an a-SiO2/largely crystalline HfO2 stack with a dipole layer of 75% Ti/25% Yb oxide was studied in r2SCAN meta-GGA (remark: a learned potential made the glass), where its threshold shift equals -0.087 V, its added thickness equals 2.455 Å and its energy per cation from its crystalline oxide equals 0.097 eV.

Within r2SCAN meta-GGA, an a-SiO2/largely crystalline HfO2 stack with a dipole layer of 75% P/25% Dy oxide (remark: a learned potential made the glass) is found to have a threshold shift of -0.463 V, an added thickness of 3.539 Å and an energy per cation from its crystalline oxide of -0.771 eV.